1. hexagonal Sc3Ru3Ge2Si (P-62m): MACE-MPA-0 (machine-learned potential) bulk modulus B 152 GPa
2. cubic MgHfFe4 (F-43m): DFT (r2SCAN) spectral position of the reflectivity minimum 440 nm, dip reflectance 45 %
3. orthorhombic BaTe2 (Pnma): r²SCAN + spin-orbit coupling (remark: The undoped crystal's own electrons and holes change the coefficient by 10 μV/K or more up to 10¹⁸ per cm³ at 600 K and up to 10¹⁹ at 900 K, and the second set's often at heavier doping and lower temperature too. Those values, of which some even have their sign reversed, hang on the gap, and on giving electrons and holes the same relaxation time. r2SCAN usually makes a gap too narrow. HSE06 gives these bands a gap of 0.76 eV) Seebeck coefficient at zero doping and 300 K with 1/τ(E) ∝ DOS(E) -410 μV K⁻¹, Seebeck coefficient at zero doping and 600 K with 1/τ(E) ∝ DOS(E) -282 μV K⁻¹, Seebeck coefficient at zero doping and 900 K with 1/τ(E) ∝ DOS(E) -223 μV K⁻¹
4. orthorhombic HfMnAl2 (Cmcm): DFT (r2SCAN) fractional change in magnetic moment per fractional change in volume 1.00, bulk modulus of elasticity 117 GPa
5. orthorhombic ordered Cd0.75Zn0.25O (Pmn2_1), Pm-for-Cd substitution, site 2a at 0 0.16 0: r²SCAN with HSE06 band edges (remark: further charges may be stable; Its formation energy is below zero at every Fermi level, so either the crystal takes up this defect in bulk, or a competing phase that would limit it isn't listed; 4f levels left out) (+1/0) thermodynamic transition level above the valence band edge 1.29 eV, (+1/0) thermodynamic transition level below the conduction band edge 0.01 eV
6. Na2Ca3B5O8(SO4)2(OH)2Cl (C2/c), at 300 K: DFT (r2SCAN) third-order force as a percentage of the second-order force for classical thermal displacements 13
7. tetragonal Hf4FeNi (P4/mmm): DFT (r2SCAN) calculated density 13.05 g/cm^3, mean nearest-neighbour distance 2.742 angstrom, lattice parameter a 3.167 angstrom, c-axis length 10.51 angstrom, mean distance d_avg of the 14 nearest atoms from the Hf site 3.052 angstrom
8. orthorhombic Ag3PSe4 (Pmn2_1), missing Ag atom, site 4b at 0.2 0.28 0.38, in the growth that favours it most: r²SCAN with HSE06 band edges formation energy in the 0 charge state with the Fermi level at the valence band maximum 0.62 eV, formation energy in the -1 charge state with the Fermi level at the valence band maximum 0.73 eV
9. hexagonal Nb3Se4 (10-10)/orthorhombic Ag2BaSnSe4 (001) stack: r²SCAN+rVV10 with HSE06 band edges (remark: this method failed a lab check: a barrier's change between two metals on one substrate) barrier height ΦBn 0.76 eV, barrier height ΦBp 0.11 eV
10. CsCl-type MnHg: DFT (r2SCAN) mean E_vac for a set of vacancies 0.29 eV
11. amorphous Ge39Sb27Se34: r²SCAN with HSE06's shift (remark: a learned potential made the glass) index of refraction (n) for 1550 nm light 4.517
12. trigonal CuAs2Se (P3m1): r²SCAN+rVV10 bulk modulus B 53 GPa